First-principles data

r2SCAN gives ZrFe4Ge2 (space group Pnnm) a resistivity times mean free path along worst axis of 26.5 ×10⁻¹⁶ Ω m² and a spin polarisation of current of 70 %.
the study of adsorption in HSE06+D4 (starting from r2SCAN+rVV10's structures) gives the (102) facet of ordered Cd0.25Zn0.75Te (space group I-42m) an adsorption energy of O by HSE06+D4 of 1.97 eV, an adsorption energy of S by HSE06+D4 of 0.51 eV and an adsorption energy of O less that of S by HSE06+D4 of 1.46 eV.
M08-SO predicts that a neutral Cl vacancy in RbMgBiCl6 (space group P312) (27-atom cell) has a theoretical gap between filled and empty levels of 3.888 eV, a net spin moment of the cell of 1 μB and a largest spin moment on one atom of 0.485 μB.
r2SCAN predicts that ZrTi2NiPd3As4 (space group Pm) has a resistivity times mean free path along worst axis of 219 ×10⁻¹⁶ Ω m².
r2SCAN gives CuTi2Sb2P (space group Cm) a volume of 18.1 Å³ per atom.
r2SCAN predicts that V2RuGa (space group Immm) has a states at the Fermi level of 0.88 per eV per atom.
r2SCAN+U gives MnV(P2O7)2 (space group P1) an elastic constant (C11) of 162 GPa, an elastic constant (C12) of 42.8 GPa, an elastic constant (C13) of 30.0 GPa, an elastic constant (C22) of 104 GPa, an elastic constant (C23) of 50.3 GPa and an elastic constant (C33) of 96.2 GPa.
r2SCAN and r2SCAN+rVV10 gives alpha-V2O5 (space group Pmmn) an electronic permittivity of 5.26, an ionic permittivity of 12.9, a refractive index of 2.29, a birefringence of 0.508, a reflectance below the gap of 0.154 and an electronic polarisability of 12.1 Å³ per formula unit. Measurements on V2O5 (Pmmn) find an electronic permittivity of 4 and a refractive index of 2.42.
r2SCAN with spin–orbit coupling predicts that LiAcAsH (space group P4/nmm) has a valence split off energy of 0.38 eV, a valence spin splitting of 0.00 meV, a valence spin splitting coefficient α of 0.00 eV Å, a conduction spin splitting of 0.00 meV and a conduction spin splitting coefficient α of 0.00 eV Å.
HSE06 gives the (B_Si + Mg_Si) complex in low quartz (silica) (remark: B_Si–Mg_Si(-3) may not be converged) a net spin moment (charge -3) of 0 μB.
r2SCAN+rVV10 gives C10H28Cl2N2O2S2 (space group P-1) an elastic constant (C44) of 5.6 GPa, an elastic constant (C55) of 8.2 GPa, an elastic constant (C66) of 6.0 GPa, an elastic constant (C14) of 0.2 GPa, an elastic constant (C15) of -4.0 GPa and an elastic constant (C16) of 0.0 GPa.
HSE06 gives half-Heusler ThPtSn a complexity factor of the holes in HSE06 of 3.9, a hole mass in HSE06, in the lightest direction of 0.48 mₑ, a hole mass in HSE06, in the heaviest direction of 0.48 mₑ, a least vertical distance from the holes' band to the next, near its edge, in HSE06 of 0.00 eV, an assured complexity factor of the holes in HSE06 of 1.9 and an assured density-of-states mass of the holes in HSE06 of 0.75 mₑ.
GW (G0W0 from r2SCAN) predicts that InGaVF6 (space group P312) has a theoretical band gap of 4.32 eV.
HSE06 gives CsRb2K2P4 (space group C2/m) a sizes of the largest moments within atomic spheres (P) of 0.10 μB.
r2SCAN predicts that MgMn6GaGe5 (space group Cm) has a log moment slope with log volume of 1.36 and a hydrostatic bulk modulus of 73.7 GPa.
r2SCAN predicts that Sc6RhZn5 (space group Cmmm) has a permittivity at 633 nm (ε1) of -0.22 and a permittivity at 633 nm (ε2) of 14.
r2SCAN gives SrPdZn2 (space group R3m) a volume of 22.5 Å³ per atom.
r2SCAN+rVV10 gives alpha-K2Hg3Ge2S8 an energy above hull of 0.0 meV/atom, a cohesive energy of 3.11 eV/atom, a density of 4.70 g/cm³ and a formation energy with spin-orbit coupling of -0.661 eV/atom. When it is measured, the density is 4.674 g/cm³ (α, orthorhombic, from X-ray cell).
PBEsol gives CsNaZn2As2 (space group P4mm) a formation energy of -0.39 eV per atom.
r2SCAN+rVV10 predicts that NiMnSb(110) (F-43m) on LuMg(110) (Pm-3m), coincidence cell 3 has a work of separation of 2.56 J/m², a shortest distance across of 2.52 Å and a contact potential of 0.596 eV.
DD-RSH-CAM predicts that H_i in zinc hexafluorotitanate (space group R-3) has a transition level above valence band (+1/0) of 7.75 eV and a transition level above valence band (0/-1) of 10.21 eV.
r2SCAN predicts that ordered Sr0.75Ca0.25 (space group C2/m) has a net magnetic moment of 0.00 μB per atom.
PBEsol gives Ag2La3In (space group P4/mmm) a lowest optical phonon at the zone centre (negative if imaginary) of 48.14 cm⁻¹.
r2SCAN predicts that Zr4Ta2C5 (space group C2/m) (remark: metallic, and in good metals electrons carry most of the heat) has an electronic thermal conductivity by Wiedemann Franz at 300 K of 31 W/(m K), a bulk over shear modulus of 1.41, a longitudinal sound speed of 6.99 km/s, a transverse sound speed of 4.22 km/s, a mean sound speed of 4.66 km/s, a Debye temperature of 584 K and a minimum lattice thermal conductivity of 1.5 W/(m K).